{"compound": "tetragonal ScMnGa", "space_group": "P4/nmm, no. 129", "method": "PBEsol", "shear modulus (Hill average) [GPa]": 36.61, "Young's modulus (Hill average) [GPa]": 97.26, "elastic constant C11 [GPa]": 110.4, "elastic constant C12 [GPa]": 92.99, "elastic constant C13 [GPa]": 75.17, "elastic constant C33 [GPa]": 144.6}
{"compound": "orthorhombic Ga₅N₄P", "space_group": "Imm2, no. 44", "method": "PET-MAD-S 1.6 (machine-learned potential)", "shear modulus (Hill average) [GPa]": 87.47, "Young's modulus (Hill average) [GPa]": 220.8, "Poisson's ratio (Hill average)": 0.262, "Vickers hardness (empirical estimate) [GPa]": 13.21, "longitudinal speed of sound in a polycrystal [km/s]": 6.930, "transverse speed of sound in a polycrystal [km/s]": 3.934}
{"compound": "monoclinic SrCaSe₄", "space_group": "C2/m, no. 12", "method": "MACE-MPA-0 (machine-learned potential)", "shear modulus (Hill average) [GPa]": 9.52, "Young's modulus (Hill average) [GPa]": 25.92, "Poisson's ratio (Hill average)": 0.362, "longitudinal speed of sound in a polycrystal [km/s]": 3.248, "transverse speed of sound in a polycrystal [km/s]": 1.510, "elastic Debye temperature [K]": 164.0}
{"compound": "orthorhombic GeSiO₄", "space_group": "Cmmm, no. 65", "method": "rigid-ion Morse (force field)", "shear modulus (Hill average) [GPa]": 150.4, "Young's modulus (Hill average) [GPa]": 385.6, "Poisson's ratio (Hill average)": 0.282, "longitudinal speed of sound in a polycrystal [km/s]": 9.815, "transverse speed of sound in a polycrystal [km/s]": 5.409, "elastic Debye temperature [K]": 867.1}
{"compound": "Cu2MgSiSe2Te2", "space_group": "C2", "method": "PET-MAD-S 1.6 (machine-learned potential)", "shear modulus (Hill average) [GPa]": 22.61, "Young's modulus (Hill average) [GPa]": 59.91, "Poisson's ratio (Hill average)": 0.325, "longitudinal speed of sound in a polycrystal [km/s]": 4.185, "transverse speed of sound in a polycrystal [km/s]": 2.132, "elastic Debye temperature [K]": 244.2}
{"compound": "TiPdSi", "space_group": "P-6m2", "method": "PET-OMAD-S (machine-learned potential)", "shear modulus (Hill average) [GPa]": 60.32, "Young's modulus (Hill average) [GPa]": 160.5, "elastic constant C11 [GPa]": 284.6, "elastic constant C12 [GPa]": 165.5, "elastic constant C13 [GPa]": 115.0, "elastic constant C33 [GPa]": 159.0}
{"compound": "monoclinic InGaAlSb₃", "space_group": "Cm, no. 8", "method": "SevenNet-0 (machine-learned potential)", "shear modulus (Hill average) [GPa]": 14.02, "Young's modulus (Hill average) [GPa]": 37.75, "Poisson's ratio (Hill average)": 0.346, "Vickers hardness (empirical estimate) [GPa]": 2.117, "longitudinal speed of sound in a polycrystal [km/s]": 3.466, "transverse speed of sound in a polycrystal [km/s]": 1.682}
{"compound": "tetragonal FeRu₃Pt₄", "space_group": "I4/mmm, no. 139", "method": "r²SCAN", "remark": "not the ground state; doubtful", "shear modulus (Hill average) [GPa]": 137.3, "Young's modulus (Hill average) [GPa]": 350.7, "highest zone-centre vibration of the computed cell [cm⁻¹]": 231.5, "Poisson's ratio (Hill average)": 0.278, "longitudinal speed of sound in a polycrystal [km/s]": 5.202, "transverse speed of sound in a polycrystal [km/s]": 2.887}
{"compound": "tetragonal YTiRu₂", "space_group": "P4/mmm, no. 123", "method": "PET-OMat-S (machine-learned potential)", "shear modulus (Hill average) [GPa]": 55.96, "Young's modulus (Hill average) [GPa]": 148.7, "elastic constant C11 [GPa]": 259.8, "elastic constant C12 [GPa]": 83.20, "elastic constant C13 [GPa]": 93.41, "elastic constant C33 [GPa]": 242.8}
{"compound": "rhombohedral SrNiCu₂", "space_group": "R3m, no. 160", "method": "PET-OMat-S (machine-learned potential)", "shear modulus (Hill average) [GPa]": 26.36, "Young's modulus (Hill average) [GPa]": 68.93, "elastic constant C11 [GPa]": 140.6, "elastic constant C12 [GPa]": 57.37, "elastic constant C13 [GPa]": 21.20, "elastic constant C33 [GPa]": 86.00}
{"compound": "rhombohedral GaAlB₂N₄", "space_group": "R3m, no. 160", "method": "PET-OMAD-S (machine-learned potential)", "shear modulus (Hill average) [GPa]": 137.2, "Young's modulus (Hill average) [GPa]": 347.7, "elastic constant C11 [GPa]": 421.8, "elastic constant C12 [GPa]": 166.2, "elastic constant C13 [GPa]": 107.7, "elastic constant C33 [GPa]": 659.7}
{"compound": "tetragonal Fe₇NiN₂", "space_group": "I4/mmm, no. 139", "method": "PET-OMat-S (machine-learned potential)", "shear modulus (Hill average) [GPa]": 57.77, "Young's modulus (Hill average) [GPa]": 153.8, "elastic constant C11 [GPa]": 219.4, "elastic constant C12 [GPa]": 124.8, "elastic constant C13 [GPa]": 101.5, "elastic constant C33 [GPa]": 273.6}